Within r2SCAN+SOC, tetragonal tricopper silicide (Cu$_3$Si) in I4/mmm is found to have a cell volume V (Z = 2) of 92.74 Å³ and a volume per atom of 11.59 Å³.

monoclinic potassium pentafluoromanganate(III) (K$_2$MnF$_5$) in C2/m was studied in r2SCAN+U, where its conventional cell volume equals 561.3 Å³ and its number of atoms in the cell equals 32.

Within r²SCAN, C15 Co$_2$Ti in Fd$\bar{3}$m is found to have a unit-cell volume (Z = 8) of 299.0 Å³.

Within PET-MAD-S 1.6 (machine-learned potential), cubic GeTi in Fm$\bar{3}$m is found to have a cell volume V (Z = 4) of 136.9 Å³.

La3Pd4Ag4 in Immm was studied in r²SCAN, where its volume of the unit cell equals 483.9 Å³ and its number of formula units Z equals 2.

Within r2SCAN+rVV10, orthorhombic rubidium copper trichloride (RbCuCl$_3$) in Pbcn is found to have a unit-cell volume (20 atoms) of 493.4 Å³.

trigonal Br$_6$CdTh in P$\bar{3}$1c was studied in r2SCAN+rVV10, where its volume of the unit cell equals 540.5 Å³ and its number of formula units Z equals 2.

Within AM05, platinum (Pt) is found to have a volume of the unit cell of 59.43 Å³ and a number of atoms in the cell of 4.

NbBr4 in C2/m was studied in r²SCAN, where its unit cell volume equals 619.2 Å³, its number of formula units Z equals 4 and its volume per atom equals 30.96 Å³.

tetragonal CuHg$_2$S$_4$Sb in I$\bar{4}$2m was studied in PET-OMAD-S (machine-learned potential), where its volume of the unit cell equals 384.8 Å³ and its number of atoms in the cell equals 16.

Within GGA-PBEsol, rhombohedral AsIn$_5$Sb$_4$ in R3m is found to have a volume of the conventional unit cell (hexagonal axes) of 1001 Å³ and a number of formula units Z of 3.

monoclinic CuF$_5$Rh in C2/c was studied in r2SCAN+U+rVV10, where its unit cell volume equals 345.5 Å³ and its number of formula units Z equals 4.